First-principles data

NbTi5Sb2 (P-4m2) by r2SCAN meta-GGA => net spin magnetic moment including spin–orbit interaction 4.44 μB per formula unit
TaTi3 (Pmm2) by r2SCAN meta-GGA => net spin magnetic moment including spin–orbit interaction 0.26 μB per formula unit
Rb2MgNp3O12 (C2/m) by r²SCAN+U => net spin magnetic moment including spin–orbit interaction 0.95 μB per formula unit
Pu3Si2 (P21/c) by r2SCAN meta-GGA => net spin magnetic moment including spin–orbit interaction 16.49 μB per formula unit
IrCsP (P4/nmm) by r²SCAN+rVV10 => net spin magnetic moment including spin–orbit interaction 0.22 μB per formula unit
W9LaO28 (P6mm) by r²SCAN+U => net spin magnetic moment including spin–orbit interaction 1.17 μB per formula unit
IrAg3Br7 (Cm) by r²SCAN+rVV10 => net spin magnetic moment including spin–orbit interaction 0.82 μB per formula unit
LaBa2TeO6 (C2/m) by r2SCAN meta-GGA => net spin magnetic moment including spin–orbit interaction 0.70 μB per formula unit
Zn6Hf6N (Fd-3m) by r2SCAN meta-GGA => net spin magnetic moment including spin–orbit interaction 1.62 μB per formula unit
AuMn7N2 (P4/mmm) by r2SCAN meta-GGA => net spin magnetic moment including spin–orbit interaction 16.92 μB per formula unit